Computed values

Task: estimate the r2SCAN+rVV10 result for the (111) surface of ZnSnSb2 (space group I-42d).
Answer: surface formation energy 0.70 J m⁻²